Calculated properties

Compound; Symmetry; Case; Theory; Work function [eV]
scandium trialuminide (ScAl3); No. 166; (10-11) face, Sc-terminated, with Al beneath; r²SCAN; 3.98
SrHg3(10-11) surface; No. 194; Hg-terminated, with Sr beneath; r²SCAN; 2.85
Sc2ZrZnN; P4/mmm; (101) surface, ending in ScZr over ScZnN; r²SCAN; 3.03
Magnéli phase W10O29(10-1) surface; -; O-terminated, with O, O, O, WO2, O, W, O, WO, O, WO, O, W, O, WO2, O, O, O, O, O, O, WO2, O, O and W beneath; r²SCAN; 6.53
YPt2Si(101) surface; No. 62; -; r²SCAN; 3.05
HfTa3N6; P21/m; (20-1) surface; r²SCAN; 4.00
eta-AuSn4(001) surface; No. 68; terminated by 2 Sn, with Au beneath; r²SCAN; 4.26
RuAl2(105) surface; No. 139; -; r²SCAN; 4.27